compound  space group  case  theory  result
VPt3Se8  P-3m1  sheet, 2 layers  PBE+D3(BJ)  cleavage energy 0.71 J/m²
hexagonal AlGa₂Zn₃  P6₃/mmc, #194  -  r2SCAN  total magnetic moment per atom 0.00 μB per atom
ZnCdS2  P-4m2  -  LDA  G_H 25.73 GPa; VRH-averaged elastic modulus E 69.40 GPa; max. Γ phonon freq. (computed cell) 316.1 1/cm; E_mix (ref. ZnS and CdS, both F-43m) 16.21 meV atom⁻¹; polycrystalline Poisson's ratio ν (Hill average) 0.348; isotropic aggregate V_P 4.836 km/s
orthorhombic IrMg₂H₅  Cmcm, #63  -  G0W0 with the Wannier-Mott model (from r²SCAN)  G0W0-BSE energy of the first direct exciton 1.48 eV